We ran Boltzmann equation in r2SCAN+rVV10 on CaY2CBr4 (P-3m1) (temperature: 300) and found that its mean lattice thermal conductivity at 300 K by the Boltzmann equation in r2SCAN is 3.51 W/(m K), its lattice thermal conductivity in its worst direction at 300 K by the Boltzmann equation in r2SCAN is 0.51 W/(m K), its ratio of the best direction's lattice thermal conductivity to the worst's at 300 K by the Boltzmann equation in r2SCAN is 9.79, its mean width of the phonons, as a share of their frequency, at 300 K by the Boltzmann equation in r2SCAN is 2.1 % and its share of the lattice thermal conductivity that is tunnelling between modes at 300 K by the Boltzmann equation in r2SCAN is 3 %. We ran Boltzmann equation in r2SCAN+D4 on LaYO2I2 (P4mm) (temperature: 300) and found that its mean lattice thermal conductivity at 300 K by the Boltzmann equation in r2SCAN is 3.91 W/(m K).